[r2SCAN] Ge4P3H7 [#1]: volume of the unit cell = 225.8 Å³, number of formula units Z = 1
[PBEsol] Hf8B3C5 [#139]: volume of the unit cell (Z = 2) = 406.6 Å³, volume per atom = 12.71 Å³
[PET-OMAD-S+D3(BJ) (machine-learned potential)] TaVO5 [I4mm]: volume of the unit cell (Z = 2) = 235.4 Å³
[PET-OMat-S (machine-learned potential)] Pb2Mg3SnS6 [#156]: volume of the unit cell = 262.9 Å³, number of formula units Z = 1
[r2SCAN] Ta2CGe [R-3m]: volume of the unit cell (hexagonal axes) = 173.1 Å³, number of atoms in the cell = 12
[optB86b-vdW] Ag2HgSnTeSe3 [#8]: volume of the unit cell (Z = 2) = 470.9 Å³
[SevenNet-l3i5 (machine-learned potential)] L12 FeNi3 [#221]: volume of the unit cell = 44.28 Å³, number of atoms in the cell = 4
[r2SCAN] NaAuC2 [#123]: volume of the unit cell (4 atoms) = 72.32 Å³, volume per atom = 18.08 Å³
[r2SCAN] SnO2 [#141]: volume of the unit cell (12 atoms) = 345.4 Å³
[PBEsol] Pt3Te2 [#63]: volume of the unit cell = 396.6 Å³, number of formula units Z = 4
[r2SCAN] Heusler Pd2MnIn: volume of the unit cell (Z = 4) = 259.2 Å³
[PBEsol] ordered Cd0.2Zn0.8S0.8Te0.1Se0.1 [#6]: volume of the unit cell = 428.8 Å³, number of atoms in the cell = 20
[HSE06] Ge5Sb3 [Pm-3m]: volume of the unit cell (8 atoms) = 183.3 Å³
[r2SCAN+rVV10] PtTe [#166]: volume of the unit cell (hexagonal axes) = 275.0 Å³, number of formula units Z = 6
[PBEsol] ZrPt7 [#225]: volume of the unit cell (Z = 4) = 496.6 Å³
[PBEsol] NiRhAl2 [#119]: volume of the unit cell (8 atoms) = 102.1 Å³, volume per atom = 12.76 Å³